Simulation summary

When GeVO4 in I41md is calculated with r2SCAN+U, the cell volume V (24 atoms) is 229.4 Å³ and the volume per atom is 9.560 Å³.
We ran HSE06 on the W-Ni compound WNi2 in Immm and found that its cell volume V (Z = 2) is 72.10 Å³.
We ran WC on GeSiC2 in P-4m2 and found that its cell volume V is 44.44 Å³ and its number of atoms in the cell is 4.
We ran r2SCAN on B1 silver chloride and found that its cell volume V (8 atoms) is 170.1 Å³.
When the calcium thorium sulfide Ca2ThS3 in P-3m1 is calculated with r2SCAN, the cell volume V is 138.1 Å³ and the number of formula units Z is 1.
When SnGeSi4 in Cm is calculated with r2SCAN, the cell volume V is 271.7 Å³ and the number of formula units Z is 2.
When Ta2VSiC4 in P3m1 is calculated with PET-OMat-S (machine-learned potential), the cell volume V is 101.2 Å³ and the number of formula units Z is 1.
We ran PET-OMat-S (machine-learned potential) on PtGe2SeTe2 in Imm2 and found that its cell volume V (12 atoms) is 313.4 Å³ and its volume per atom is 26.12 Å³.
We ran LDA on ordered Ga0.5Al0.5Sb in P-4m2 and found that its cell volume V (4 atoms) is 112.2 Å³ and its volume per atom is 28.04 Å³.
When AgBi2SbO6 in P21 is calculated with r2SCAN+rVV10, the cell volume V is 281.8 Å³, the number of formula units Z is 2 and the volume per atom is 14.09 Å³.
When Li2AlBSe4 in C2 is calculated with HSE06, the cell volume V (Z = 2) is 326.7 Å³ and the volume per atom is 20.42 Å³.
We ran PBEsol on Al2B2SbAs3 in Cm and found that its cell volume V (Z = 2) is 306.4 Å³.
When the uranium platinum germanide UPtGe in P-62m is calculated with PBEsol, the cell volume V is 171.5 Å³, the number of formula units Z is 3 and the volume per atom is 19.05 Å³.
We ran r2SCAN on Al5As3Sb2 in R3m and found that its cell volume V (hexagonal axes) is 762.8 Å³, its number of formula units Z is 3 and its volume per atom is 25.43 Å³.
We ran HSE06 on AlHTe in Pnnm and found that its cell volume V is 294.7 Å³ and its number of formula units Z is 4.
We ran r2SCAN+U on the thallium magnesium neptunium chloride TlMgNpCl6 in P-31c and found that its cell volume V (18 atoms) is 566.8 Å³.
When the calcium lanthanum lead oxide CaLa2PbO6 in R-3 is calculated with r2SCAN, the cell volume V (hexagonal axes) is 465.4 Å³ and the number of formula units Z is 3.
When BaPb3Al2Nb2O12 in I4mm is calculated with r2SCAN+rVV10, the cell volume V is 491.6 Å³ and the number of formula units Z is 2.
When Zr2V4TaMoGe4 in I4mm is calculated with N12, the cell volume V is 369.4 Å³ and the number of formula units Z is 2.
When NbAl7 in Fm-3m is calculated with vdW-DF-C09, the cell volume V is 521.1 Å³ and the number of formula units Z is 4.
We ran r2SCAN on Zr2Zn2Ag2InAl in P-4m2 and found that its cell volume V is 143.8 Å³ and its number of formula units Z is 1.
When the Rh-Cu-Al compound RhCuAl6 in Fm-3m is calculated with r2SCAN, the cell volume V (Z = 4) is 462.5 Å³.
When the iron vanadium oxide Fe3VO6 in Pna21 is calculated with r2SCAN, the cell volume V (Z = 4) is 420.4 Å³ and the volume per atom is 10.51 Å³.
When the V-Rh-Zn-In compound V4Rh4ZnIn3 in I4mm is calculated with optPBE-vdW, the cell volume V (Z = 2) is 398.7 Å³.